crystal & space group & system & theory & remark & result \\
\hline
MoNi6Au & P4/mmm & - & r²SCAN & - & incompressibility 222 GPa \\
CsBeF3 & Pnma & electrons & r2SCAN+SOC & - & Seebeck coefficient at 900 K and a carrier concentration of 1e+18 cm⁻³ -555 μV K⁻¹; Seebeck coefficient at 900 K and a carrier concentration of 1e+19 cm⁻³ -358 μV K⁻¹; Seebeck coefficient at 900 K and a carrier concentration of 1e+20 cm⁻³ -173 μV K⁻¹ \\
Yb2Te5O13 & P-1 & - & r2SCAN+rVV10 & One compound that might be among its lowest competing phases, Yb3Te4O11 (structure by analogy, space group P-1, with 36 atoms in its primitive cell), went uncalculated, so the energy above the hull may be too low & distance to the convex hull 1 meV/atom \\
MgLaY & I4mm & +1.12% shear deformation between [110] and [001] & PBEsol & - & electronic density of states near the Fermi level (within about 0.4 eV) 1.173 states/eV per atom; energy relative to the unstrained structure 0.451 meV/atom; shear stress σs 0.436 GPa \\
zinc-blende beryllium selenide & F-43m & - & vdW-DF3-opt2 & - & formation energy per atom -0.84 eV per atom \\
TiAu2 & I4/mmm & Sn substituting for Ti, 11.1% Sn & r²SCAN & - & a-axis lattice constant 3.461 Å; unit-cell parameter c 8.605 Å; average of the 10 shortest interatomic distances from the doping site 2.875 Å; per-atom volume change ΔV/V0 1.834 % \\
Li2Fe3(P2O7)2 & P2_1/c & - & r2SCAN+U & - & incompressibility 81 GPa \\
MnInAlTe4 & I-4 & (100)-oriented surface, outermost layer a half layer of Te, subsurface MnInAl & r2SCAN+rVV10 & - & magnetization integrated within the sphere around each topmost Mn atom 4.33 μ_B \\
Cu3TaS4(110)/AlAs(110) interface & - & - & r2SCAN+rVV10 & - & minimum interfacial distance 2.31 Å \\
Ra2ScIrO6 & Fm-3m & - & r²SCAN & - & Sc 3d orbital occupancy per atom 1.3; centre of gravity of the occupied Sc 3d states with respect to the Fermi energy -3.89 eV; Ir 5d orbital occupancy per atom 6.4; centre of gravity of the occupied Ir 5d states with respect to the Fermi energy -4.52 eV; O 2p orbital occupancy per atom 5.1; centre of gravity of the occupied O 2p states with respect to the Fermi energy -3.44 eV \\
Sr6YSc(BO3)6 & R-3 & - & r²SCAN & - & B/G 1.70; longitudinal elastic wave velocity (vl) 5.78 km/s; transverse speed of sound 3.32 km/s; Debye-averaged speed of sound 3.68 km/s; T_Debye 472 K; minimum lattice thermal conductivity 1.3 W/(m·K) \\
Mg2MoPt9 & P4/mmm & - & r²SCAN & - & elastic constant C11 335 GPa; elastic constant C12 173 GPa; elastic constant C13 177 GPa; elastic constant C33 323 GPa; elastic constant C44 118 GPa; elastic constant C66 120 GPa \\
Al2.5Fe1.5C3 & R-3m & randomly mixed alloy & r²SCAN & - & ⟨dNN(Al–C)⟩ 2.05 Å; ⟨dNN(Fe–C)⟩ 2.05 Å \\
CuPd2F11 & Ibam & - & r2SCAN+rVV10 & - & net magnetization 0.00 μ_B/atom \\
alpha-BaZn2As2 & Pnma & Al substitutional on Zn, Wyckoff position 4c at (0.05, 0.25, 0.62), growth conditions giving the defect its lowest formation energy & r2SCAN with HSE06 band edges & further charges may be stable & formation energy (EF = Eg/2) 0.26 eV \\
LaSc2NbS6 & Cm & - & r2SCAN+rVV10 & - & density 3.69 g/cm3; energy above the lowest-energy combination of other phases 80 meV/atom; cohesive energy (E_coh) 5.83 eV per atom \\